Cs3Ca2MgCl9 (P-3m1) was studied in r²SCAN+rVV10, where its specific heat capacity at constant volume c_V (T = 298 K) equals 0.434 kJ/(kg K). Within r²SCAN+U shifted to the HSE06 gap, Bi5V2O12 (C2, No. 5) is found to have a long-wavelength refractive index of 2.54, an ion-clamped dielectric constant of 6.43, an index of refraction n for 589 nm light of 2.73, a Δn(λ → ∞) of 0.211, a birefringence at 589 nm of 0.260 and a direct-transition absorption onset at α = 1 × 10⁴ cm⁻¹ of 2.59 eV. GeO2(101) (P42/mnm) on ZnTiO3(0001) (R-3) was studied in r²SCAN+rVV10 with HSE06 band edges, where its valence band lineup (film measured from the substrate) equals -2.09 eV and its conduction band lineup (film measured from the substrate) equals -3.10 eV. Fm-3m YSb(100) on P4132 Ta3Al2C(100) was studied in r²SCAN+rVV10, where its shortest film–substrate distance equals 2.26 Å and its contact potential difference V_CPD equals -0.13 eV. Zr2RuAl3 (R-3m, No. 166) was studied in r2SCAN, where its E_f equals -0.67 eV/atom. RbK3U2Te6 (C2/m) was studied in r²SCAN+rVV10, where its E_f equals -1.23 eV/atom. Within PBEsol, NbRuRhCu (Pmmm) (on the lattice of NbRuNiCu) is found to have a wavenumber of the lowest-lying optical phonon at the Brillouin zone centre (negative if imaginary) of 167.3 1/cm, a λ_ep of 0.354 and an electronic mean free path at room temperature of 4.977 nm. Zr7Co2Rh2 (Imm2, No. 44) was studied in r2SCAN, where its worst-axis ρ_0λ equals 66.8 ×10⁻¹⁶ Ω m². Phosphorus on the nitrogen site (P_N) in alpha-Ge3N4 (site 6c at 0.0 0.68 0.04, in equilibrium with the phases into which the crystal would decompose) was studied in r²SCAN with HSE06 band edges (remark: further charges may be stable), where its formation energy with the Fermi level at midgap equals 2.91 eV. Within r2SCAN, ZrPt2Cu (P4/mmm, No. 123) is found to have a DOS at the Fermi level (SOC included) of 0.25 per eV per atom and a cohesive energy with SOC of 5.76 eV/atom. NiSc3O6 (P-1, No. 2) was studied in r²SCAN+U, where its calculated density equals 4.29 g/cm^3 and its signed distance to the hull of all other phases (positive above) equals 42 meV per atom. Within r2SCAN, ThMg2Si2 (P-3m1, No. 164) is found to have an E_f of -0.43 eV/atom. CeEuV2O8 (I-4m2, No. 119) was studied in r2SCAN, where its free-carrier plasma frequency equals 0.31 eV, its r.m.s. Fermi speed equals 0.20 ×10⁵ m/s, its figure of merit ρ_0λ equals 118 ×10⁻¹⁶ Ω m², its smallest principal plasma frequency equals 0.12 eV, its ω_p,max equals 0.50 eV and its resistivity × MFP along the best axis equals 49.3 ×10⁻¹⁶ Ω m². Within r2SCAN, VRhPt4 (Cmc21) is found to have a volume magnetization μ_0M of 0.007 T and a DOS spin polarization at E_F of 6 %. Within r2SCAN, Li3Mg2RuO6 (C2/m, No. 12) is found to have a mean Ru spin magnetic moment including the spin polarization it induces of 3 μ_B. NiPS (P21/c, No. 14) was studied in r2SCAN, where its E_f equals -0.36 eV/atom.